Task: estimate the r²SCAN+rVV10 result for monoclinic BaAu2GeTe2S2 in No. 5.
Answer: Ge 4p electron count per atom (filled states) 2.3, Te 5s electron count per atom (filled states) 1.8, band center ε_5s − E_VBM of occupied Te states -11.24 eV, Te 5p electron count per atom (filled states) 4.5, band center ε_5p − E_VBM of occupied Te states -2.72 eV and S 3p electron count per atom (filled states) 4.8

Q: What does r²SCAN+rVV10 give for Ba and Sb on each other's sites in hexagonal antiperovskite Ba3SbN in P63/mmc (charge: 0)?
A: The total energy change on exchanging the positions of two nearby atoms is 6.30 eV.

Q: What does r²SCAN+rVV10 shifted to the HSE06 gap give for monoclinic Ca2CdCl6 in No. 12?
A: The absorption threshold for vertical transitions at α = 1 μm⁻¹ is 5.54 eV, the calculated energy difference ΔE (absorption onset minus band gap) is 0.17 eV, the absorption threshold for vertical transitions at α = 10 μm⁻¹ is 6.33 eV, the direct absorption coefficient at 589 nm is 0.00 per μm and the theoretical maximum power conversion efficiency of a 0.5 μm thick solar cell from direct absorption is 0.0 %.

Q: What does r²SCAN with spin–orbit coupling give for electrons in the conduction band of monoclinic Ca2GaGeP in No. 11 (remark: The undoped crystal's own electrons and holes change the coefficient by 10 μV/K or more up to 10¹⁹ per cm³ at 300 K, up to 10²⁰ at 600 K and up to 10²⁰ at 900 K, and the second set's often at heavier doping and lower temperature too. Those values, of which some even have their sign reversed, hang on the gap, and on giving electrons and holes the same relaxation time. r2SCAN usually makes a gap too narrow. HSE06 gives these bands a gap of 0.34 eV)?
A: The thermoelectric power at 600 K and a carrier density of 1e+18 cm⁻³ is 32 μV K⁻¹, the thermoelectric power at 600 K and a carrier density of 1e+20 cm⁻³ is -190 μV K⁻¹ and the thermoelectric power at 600 K and a carrier density of 1e+21 cm⁻³ is -90 μV K⁻¹.

Q: What does r²SCAN with spin–orbit coupling give for triclinic C14H16N4S2Si in No. 2?
A: The VB spin splitting is 0.00 meV, the k-linear spin-splitting coefficient of the valence band is 0.00 eV Å, the conduction-electron spin splitting is 0.00 meV and the SOC-induced spin-splitting parameter α (conduction band) is 0.00 eV Å.

Task: estimate the r2SCAN result for orthorhombic Rh6Ga5Sn in No. 65.
Answer: C_abs/V of a small sphere in water (400–700 nm) 17 μm²/μm³ and C_abs/V of a small sphere in water (700–1350 nm) 6.7 μm²/μm³

Task: estimate the r2SCAN result for Os3Cr/a-HfSiO4 (remark: a learned potential made the glass; this method failed a lab check: effective work function on HfO₂).
Answer: effective work function (EWF) 4.596 eV

Task: estimate the r2SCAN result for monoclinic La3Ni4Zn2 in No. 12.
Answer: mean La Bader volume 23.1 Å³, mean Ni Bader volume 17.5 Å³ and mean Zn Bader volume 17.4 Å³

Task: estimate the r²SCAN, against HSE06's band edges result for the Y_Zr defect in orthorhombic ZrSnO4 in No. 65.
Answer: acceptor ionization energy 0.67 eV and energy separation between the deepest defect level and the nearest band edge 0.67 eV

Task: estimate the r²SCAN+rVV10 result for Tl2GdP2S7 in C2/m.
Answer: P 3p electron count per atom (filled states) 2.9, S 3p electron count per atom (filled states) 4.5 and band center ε_3p − E_VBM of occupied S states -2.26 eV

Q: What does r2SCAN give for the XPS Ti 2p signal of tetragonal Ti2CN in No. 123 (reference: titanium, in space group 194)?
A: The Fermi-level-referenced binding energy (BE) is 454.67 eV, the XPS chemical shift is 0.87 eV, the initial-state contribution to the binding energy shift is 0.71 eV and the BE shift due to core-hole screening is 0.15 eV.

Task: estimate the r2SCAN result for hexagonal GdCo3Ga2 in No. 191.
Answer: volume scaling exponent of the magnetic moment 0.94 and bulk modulus B 117 GPa